formula	symmetry	theory	remark	magnetic moment per formula unit [μB]
YSc$_4$CO$_4$	I4/m, tetragonal	r²SCAN	-	0.00
Y$_5$SnS$_4$	I4/m, tetragonal	r²SCAN+rVV10	-	0.00
MnLi$_5$	Cmmm, orthorhombic	HSE	not the ground state; doubtful: it relaxed to a cell whose proportions differ from the given one's by over 8%	4.75
Li$_6$BN$_2$H$_3$	I4/mmm, tetragonal	r²SCAN	-	0.00
Ru$_2$Pd$_3$Sb$_5$	Pmn2$_1$, orthorhombic	r²SCAN+rVV10	-	0.00
FeTiO$_3$F	Pc, monoclinic	r²SCAN+U	-	0.00
VAs	P63/mmc	GGA-PBEsol	-	0.00
ThHf$_2$W$_2$Al$_{18}$	Fd-3m, cubic	r²SCAN	-	0.00
NiMnSb	I-4m2, tetragonal	vdW-DF-cx	not the ground state	0.00
CaLaMnFeO6	Pc	r²SCAN+U	-	8.0
Cd$_2$AuGaTe$_4$	I-42m, tetragonal	r²SCAN	-	0.00
Ca2PCl	R-3m	r²SCAN	-	0.00
perovskite KUO$_3$	-	LDA+U	other calculations of this phase find no net moment	1.0
CsBa2LaO4	Cmmm	r²SCAN	-	0.00
Pb$_2$RuTaO$_6$	Pmm2, orthorhombic	LDA	another spin order may be lower	0.85
orthorhombic CaZrO3	Pnma	r²SCANh	-	0.00
Nb$_3$VO$_6$	R-3, rhombohedral	GGA-PBE	-	1.0
FeO	Fm-3m	GGA-PBE	other calculations of this phase find no net moment	4.00
Ho$_3$Au$_2$	P4/mbm, tetragonal	r²SCAN	4f moments left out	0.00
MnMoN$_2$	P6$_3$/mmc, hexagonal	r²SCAN	not the ground state	5.0
CaTh$_{31}$	Pm-3m, cubic	r²SCAN	-	0.00
LiMg$_2$HgF$_6$	R-3, rhombohedral	r²SCAN	-	0.00
Ca$_2$NI	P6$_3$/mmc, hexagonal	r²SCAN+rVV10	-	0.00
SrPtN	P4$_2$/mmc, tetragonal	r²SCAN+rVV10	-	0.00